* TlAc2InO6 in P21/c: r²SCAN principal EFG component Vzz at the Ac site -27.5 ×10²¹ V/m², ηQ(Ac) 0.13
* In2Se2S in Cm: r2SCAN+rVV10 hole effective mass (harmonic mean over directions) 0.756 m_0
* TaTi₅C₅ (001) in C2/m, terminated by half a plane of Ti over TiC: r²SCAN γ_surf 2.7 J/m2
* CaCu8As4 in I4/m, neutral Cu interstitial, 26-atom cell, from the pure elements: vdW-DF2 (remark: doubtful: it includes the strain energy of another functional's geometry) formation energy 1.5 eV